formula & space group & functional & result \\
\hline
NbVCo$_2$Sn$_2$ & Pm, no. 6 & r²SCAN & distance between the nearest cobalt and tin atoms 2.47 Å; distance between the nearest vanadium and cobalt atoms 2.48 Å; distance between the nearest niobium and cobalt atoms 2.54 Å \\
Mg$_2$Pd$_5$P & Pbam, no. 55 & r²SCAN & distance between the nearest palladium and phosphorus atoms 2.44 Å; distance between the nearest magnesium and palladium atoms 2.65 Å \\
Mg3Zn2As4 & C2/m & r²SCAN & distance between the nearest zinc and arsenic atoms 2.46 Å; distance between the nearest magnesium and arsenic atoms 2.65 Å \\
PtAg2 & P-3m1 & r²SCAN & Ag–Ag nearest-neighbor distance 2.82 Å; Pt–Pt nearest-neighbor distance 2.82 Å \\
Cu$_4$Al & I4/m, no. 87 & r²SCAN & Cu–Cu nearest-neighbor distance 2.55 Å; distance between the nearest copper and aluminum atoms 2.56 Å \\
La$_4$Ru$_2$In & P1, no. 1 & r²SCAN & distance between the nearest lanthanum and ruthenium atoms 2.36 Å; distance between the nearest ruthenium and indium atoms 2.80 Å \\
Cu$_3$TaTe$_3$Se & R3m, no. 160 & r²SCAN+rVV10 & distance between the nearest tantalum and selenium atoms 2.44 Å; distance between the nearest copper and selenium atoms 2.45 Å; distance between the nearest copper and tellurium atoms 2.58 Å \\
Sc$_2$MgZrC & P4/mmm, no. 123 & r²SCAN & distance between the nearest scandium and carbon atoms 2.29 Å; distance between the nearest zirconium and carbon atoms 2.32 Å; distance between the nearest magnesium and zirconium atoms 3.24 Å \\
K$_2$MgHF$_3$ & Immm, no. 71 & r²SCAN & distance between the nearest magnesium and hydrogen atoms 1.95 Å; distance between the nearest magnesium and fluorine atoms 1.99 Å; distance between the nearest potassium and fluorine atoms 2.64 Å \\
Mo₃AuN & Pm-3m, no. 221 & r²SCAN & distance between the nearest molybdenum and nitrogen atoms 2.06 Å; distance between the nearest molybdenum and gold atoms 2.91 Å \\
α-divanadium carbide & - & r²SCAN & distance between the nearest vanadium and carbon atoms 2.00 Å \\
CaCoCl4 & Cmcm & r²SCAN+U+rVV10 & distance between the nearest cobalt and chlorine atoms 2.26 Å; distance between the nearest calcium and chlorine atoms 2.69 Å \\
Ba$_2$AuIn$_3$Sn$_4$ & P$\bar{4}$m2, no. 115 & r²SCAN & distance between the nearest indium and tin atoms 2.83 Å; distance between the nearest gold and tin atoms 2.91 Å; distance between the nearest barium and gold atoms 3.71 Å \\
Ba$_4$Sn$_5$Ge$_2$ & P2/m, no. 10 & r²SCAN & Ge–Ge nearest-neighbor distance 2.50 Å; distance between the nearest tin and germanium atoms 2.73 Å; Sn–Sn nearest-neighbor distance 2.95 Å; distance between the nearest barium and tin atoms 3.60 Å \\
AgCoF$_3$ & C2/m, no. 12 & r²SCAN+U & distance between the nearest cobalt and fluorine atoms 1.98 Å; distance between the nearest silver and fluorine atoms 2.40 Å \\
Rb2AgZnF6 & I4/mmm & r²SCAN & distance between the nearest zinc and fluorine atoms 1.94 Å; distance between the nearest silver and fluorine atoms 2.12 Å; distance between the nearest rubidium and fluorine atoms 2.97 Å \\
La2IrGe3 & Fmmm & r²SCAN & distance between the nearest iridium and germanium atoms 2.44 Å; distance between the nearest lanthanum and iridium atoms 3.23 Å; distance between the nearest lanthanum and germanium atoms 3.27 Å \\
alpha-LiGaSiO$_4$ & - & r²SCAN & distance between the nearest silicon and oxygen atoms 1.62 Å; distance between the nearest gallium and oxygen atoms 1.83 Å; distance between the nearest lithium and oxygen atoms 1.92 Å \\
V2WMo & P4/mmm & r²SCAN & distance between the nearest vanadium and molybdenum atoms 2.65 Å; distance between the nearest vanadium and tungsten atoms 2.66 Å \\
Rb8Pt3O8 & C2/m & r²SCAN+rVV10 & distance between the nearest platinum and oxygen atoms 1.84 Å; distance between the nearest rubidium and oxygen atoms 2.74 Å \\
NaTlGeO$_4$ & Pnma, no. 62 & r²SCAN & distance between the nearest germanium and oxygen atoms 1.73 Å; distance between the nearest thallium and oxygen atoms 2.17 Å; distance between the nearest sodium and oxygen atoms 2.33 Å \\
Y6AsO12 & R-3 & r²SCAN & distance between the nearest arsenic and oxygen atoms 1.88 Å; distance between the nearest yttrium and oxygen atoms 2.18 Å \\
CuSbAs$_2$ & I$\bar{4}$2d, no. 122 & r²SCAN+rVV10 & distance between the nearest copper and arsenic atoms 2.36 Å; distance between the nearest antimony and arsenic atoms 2.65 Å \\
GaCl$_2$F & Pnna, no. 52 & r²SCAN+rVV10 & distance between the nearest gallium and fluorine atoms 1.89 Å; distance between the nearest gallium and chlorine atoms 2.10 Å \\
PtCuAl4 & P4/mmm & r²SCAN & distance between the nearest copper and aluminum atoms 2.50 Å; distance between the nearest platinum and aluminum atoms 2.54 Å \\
Ba$_3$Pt$_4$In$_2$ & C2/m, no. 12 & r²SCAN & distance between the nearest platinum and indium atoms 2.73 Å; distance between the nearest barium and platinum atoms 3.15 Å \\
Cs₂CeSe₂I₂ & I4/mmm, no. 139 & r²SCAN+rVV10 & distance between the nearest cerium and selenium atoms 2.78 Å; distance between the nearest cerium and iodine atoms 3.15 Å; distance between the nearest cesium and selenium atoms 3.75 Å \\
Rb$_3$KAg$_2$P$_2$ & Pm, no. 6 & r²SCAN+rVV10 & distance between the nearest silver and phosphorus atoms 2.44 Å; distance between the nearest potassium and phosphorus atoms 3.39 Å; distance between the nearest rubidium and phosphorus atoms 3.42 Å; distance between the nearest rubidium and potassium atoms 3.44 Å; Rb–Rb nearest-neighbor distance 3.46 Å \\
ScMnGe2 & Pbam & r²SCAN & Ge–Ge nearest-neighbor distance 2.46 Å; distance between the nearest manganese and germanium atoms 2.48 Å; distance between the nearest scandium and germanium atoms 2.75 Å \\
HoUSe$_4$ & C2/m, no. 12 & r²SCAN+rVV10 & distance between the nearest uranium and selenium atoms 2.72 Å; distance between the nearest holmium and selenium atoms 2.84 Å \\
K$_3$HoAc$_2$Se$_6$ & C2/m, no. 12 & r²SCAN+rVV10 & distance between the nearest holmium and selenium atoms 2.90 Å; distance between the nearest actinium and selenium atoms 3.10 Å; distance between the nearest potassium and selenium atoms 3.28 Å \\
RuRh$_3$Ga$_4$ & P4/mmm, no. 123 & r²SCAN & distance between the nearest rhodium and gallium atoms 2.59 Å; distance between the nearest ruthenium and gallium atoms 2.59 Å \\